DFT results

orthorhombic GaFeO₃ (space group Pna2₁, No. 33) was studied in r2SCAN+U, where its n(Fe 3d) per atom summed over filled states equals 5.6, its VBM-referenced center of mass of the occupied Fe 3d partial DOS equals -5.50 eV, its n(Ga 4s) per atom summed over filled states equals 0.5, its VBM-referenced center of mass of the occupied Ga 4s partial DOS equals -6.15 eV, its n(Ga 4p) per atom summed over filled states equals 0.7 and its VBM-referenced center of mass of the occupied Ga 4p partial DOS equals -4.09 eV.

Al₄PdRuNi₂ (space group R3̄m, No. 166) was studied in r²SCAN, where its n(Al 3p) per atom summed over filled states equals 2.2 and its normalized first moment of the occupied Al 3p projected density of states about EF equals -4.35 eV.

MgBiS₂Br (space group C2/m, No. 12) was studied in r²SCAN, where its n(Bi 6s) per atom summed over filled states equals 1.9, its VBM-referenced center of mass of the occupied Bi 6s partial DOS equals -9.65 eV, its n(Bi 6p) per atom summed over filled states equals 2.2, its n(S 3p) per atom summed over filled states equals 4.9, its VBM-referenced center of mass of the occupied S 3p partial DOS equals -1.89 eV and its n(Br 4p) per atom summed over filled states equals 5.7.

Within r²SCAN, In₆PtCa (space group P4/mmm, No. 123) is found to have a n(Pt 5d) per atom summed over filled states of 9.0, a normalized first moment of the occupied Pt 5d projected density of states about EF of -3.66 eV, a n(In 5s) per atom summed over filled states of 1.1, a normalized first moment of the occupied In 5s projected density of states about EF of -5.95 eV, a n(In 5p) per atom summed over filled states of 2.2 and a normalized first moment of the occupied In 5p projected density of states about EF of -3.29 eV.

Co₃VSc₂ (space group P6₃/mmc, No. 194) was studied in r²SCAN, where its n(Sc 3d) per atom summed over filled states equals 2.0, its normalized first moment of the occupied Sc 3d projected density of states about EF equals -2.01 eV, its n(V 3d) per atom summed over filled states equals 4.0, its normalized first moment of the occupied V 3d projected density of states about EF equals -2.01 eV, its n(Co 3d) per atom summed over filled states equals 7.9 and its normalized first moment of the occupied Co 3d projected density of states about EF equals -1.94 eV.

Fe₇Ba₂O₁₈ (space group P1̄, No. 2) was studied in r2SCAN+U, where its n(Ba 5p) per atom summed over filled states equals 5.9, its VBM-referenced center of mass of the occupied Ba 5p partial DOS equals -10.27 eV, its n(Fe 3d) per atom summed over filled states equals 5.6, its VBM-referenced center of mass of the occupied Fe 3d partial DOS equals -5.59 eV, its n(O 2p) per atom summed over filled states equals 4.9 and its VBM-referenced center of mass of the occupied O 2p partial DOS equals -2.99 eV.

FeNa₃Se₃ (space group P2₁/c, No. 14) was studied in r²SCAN, where its n(Fe 3d) per atom summed over filled states equals 6.3, its VBM-referenced center of mass of the occupied Fe 3d partial DOS equals -3.65 eV, its n(Se 4p) per atom summed over filled states equals 5.1 and its VBM-referenced center of mass of the occupied Se 4p partial DOS equals -1.71 eV.

ScCoNiP2 (space group I-4m2) was studied in r²SCAN, where its n(Sc 3d) per atom summed over filled states equals 2.0, its normalized first moment of the occupied Sc 3d projected density of states about EF equals -3.17 eV, its n(Co 3d) per atom summed over filled states equals 8.0, its normalized first moment of the occupied Co 3d projected density of states about EF equals -2.73 eV, its n(Ni 3d) per atom summed over filled states equals 8.9 and its normalized first moment of the occupied Ni 3d projected density of states about EF equals -3.22 eV.